Calculated properties

## PdFeNaF6 [P312]
r2SCAN+U results
total spin moment: 0.00 μB per formula unit

## CrGe2 [P6222]
GGA-PBEsol results
total spin moment: 0.00 μB per formula unit

## Mn3SrO4 [P4/mmm]
r2SCAN+U results
total spin moment: 0.00 μB per formula unit

## Gd2Co2Si5Ge [Amm2]
HISS results
remark: another spin order may be lower
total spin moment: 13.94 μB per formula unit

## Ga8Ir2Mn [C2/m]
r²SCAN results
total spin moment: 0.00 μB per formula unit

## ReV2WS8 [P-6m2]
PBE+D3(BJ) results
remark: another spin order may be lower
total spin moment: 1.40 μB per formula unit

## C40 NbSi2
r²SCAN results
total spin moment: 0.00 μB per formula unit

## AlIn3N4 [Cm]
HSE06 results
total spin moment: 0.00 μB per formula unit